PBEsol+DMFT gives AuTi₂ in I4/mmm an electronic specific heat coefficient Cel/T of 3.318 mJ/(mol K²).
PBEsol+DMFT predicts that WNb₂TaC₄ in R3̄m (R3̄m chemical order, 40% hetero-pairs) has an electronic specific heat coefficient Cel/T of 6.144 mJ/(mol K²).
PBEsol+DMFT gives the (100) face of CrTiN in P4/nmm (7.3 Å thick film) an electronic specific heat coefficient Cel/T of 17.301 mJ/(mol K²).
PBEsol+DMFT predicts that VReFe4 in F-43m (+2% biaxial strain in the (001) plane, other dimensions held) has an electronic specific heat coefficient Cel/T of 62.04 mJ/(mol K²).